Simulation summary

| Crystal | Space group | Functional | Result |
|---|---|---|---|
| Co2FePtNi2 | P4mm | r2SCAN | unit cell volume (Z = 1) 71.20 Å³ |
| In₂PSb | R3̄m, #166 | PBEsol | cell volume V (hexagonal axes) 285.5 Å³; number of formula units Z 3 |